Simulation summary

NaLaS2 [P63mc] / r²SCAN+rVV10 / net spin moment 0.0 μ_B/atom
Heusler GaHfPd2 / PBE / density 11.51 g cm⁻³ / energy relative to competing phases 33 meV/atom / atomisation energy per atom 4.83 eV atom⁻¹ / density of states at the Fermi level 0.58 per eV per atom
NaCaF3 [Pm-3m] / RPBE / cell volume per atom 18 Å^3/atom
ordered Sc0.5In0.5N [#166] / PET-OMAD-S (machine-learned potential) / lowest zone-center optical phonon frequency (negative if imaginary) 145.9 1/cm
palladium dichloride [#66] / r²SCAN+rVV10 / density 4.47 g cm⁻³ / energy relative to competing phases 85 meV/atom / atomisation energy per atom 2.98 eV atom⁻¹ [observed: PdCl2 (orthorhombic, Pnnm): density = 4 g/cm³ (291 K); PdCl2 (phase not stated): cohesive energy = 2.83 eV per atom (heats of formation)]
RaLiF3 [#129] / r²SCAN0 / calculated energy gap 9.9 eV
YZrCo4Sn2 [P4/mmm] / r²SCAN / cell volume per atom 16 Å^3/atom
InTi2C MAX phase / r²SCAN / cell volume per atom 15 Å^3/atom
Ti4CaBa3O12 [#99] / r²SCAN / cell volume per atom 13 Å^3/atom
Rh2YbP2 [#139] / r²SCAN / density 9.59 g cm⁻³ / energy relative to competing phases -26 meV/atom / atomisation energy per atom 5.08 eV atom⁻¹ / density of states at the Fermi level 0.73 per eV per atom
Rh2BaSi2 [#139] / PET-OMAD, quasi-harmonic to first order (on a structure that the potential relaxed and DFT didn't) / direction-averaged linear CTE at room temperature (MLIP) 15.0 ppm/°C / MLIP-predicted coefficient of thermal expansion α_a at room temperature 14.1 ppm/°C / α_b (300 K, MLIP) 14.1 ppm/°C / coefficient of linear thermal expansion parallel to c at room temperature (machine learning force field) 16.7 ppm/°C
NiHfSi [#216], external pressure of 8 GPa / PBEsol (remark: without LO-TO splitting) / highest-frequency Γ mode without LO–TO splitting 335 1/cm